Calculated properties

## SrMg8Pd4 (space group I4/mmm)
r2SCAN meta-GGA results
states at the Fermi level per eV per atom of its element (Sr 4d): 0.95
states at the Fermi level per eV per atom of its element (Pd 4d): 0.13

## ZrRuCu (space group Cmcm)
isotropic Eliashberg theory in r2SCAN results
superconducting temperature by isotropic Eliashberg theory: 1.4 K

## NiMn2O8 (space group P-3)
r2SCAN+U+rVV10 results
formation energy: -0.9 eV per atom

## HoGaBr6 (space group P-1), no spin
r2SCAN+rVV10 results
remark: 4f levels left out
theoretical band gap: 3.6 eV

## thallium calcium chloride (space group Pnma)
r2SCAN+rVV10 results
net magnetic moment: 0.0 μB per atom

## AuICl6 (space group P-1)
r2SCAN+rVV10 results
formation energy: -0.4 eV per atom

## Ta4Co5As5 (space group I-4), electrons
r2SCAN+SOC results
remark: The undoped crystal's own electrons and holes change the coefficient by 10 μV/K or more up to 10¹⁸ per cm³ at 900 K, and the second set's often at heavier doping and lower temperature too. Those values hang on the gap, and on giving electrons and holes the same relaxation time. r2SCAN usually makes a gap too narrow. HSE06 gives these bands a gap of 1.81 eV
highest power factor over relaxation time (300 K): 23 ×10¹⁰ W/(m K² s)
highest power factor over relaxation time (600 K): 50 ×10¹⁰ W/(m K² s)
highest power factor over relaxation time (900 K): 67 ×10¹⁰ W/(m K² s)

## covellite CuS (space group P63/mmc), P substituting for S (4-fold site), 5.56% P
r2SCAN meta-GGA results
lattice constant a: 3.767 Å
lattice constant c: 16.35 Å
mean distance from the doped site to its 4 nearest neighbours: 2.213 Å
change in volume per atom: -0.251 %

## EuY3V4O16 (space group C222)
r2SCAN meta-GGA results
net magnetic moment: 0.2 μB per atom

## double perovskite Sr2LuNbO6
r2SCAN meta-GGA results
depth of the self-trapped electron's level: 1.13 eV
electron self-trapping energy: 0.30 eV
depth of the level of an electron self-trapped on Nb: 1.13 eV

## Be2SnSiAs4 (space group I-4)
r2SCAN meta-GGA results
remark: signs depend on the cell's orientation
Pockels coefficient (r63): -1.23 pm/V
Pockels coefficient (r41): -0.89 pm/V
Pockels coefficient (r51): 0.26 pm/V
Pockels coefficient (r13): 0.15 pm/V

## Tb2RuB6 (space group Pbam)
r2SCAN meta-GGA results
mean Bader charge (Tb): 1.63 e
mean Bader charge (Ru): 0.00 e
mean Bader charge (B): -0.54 e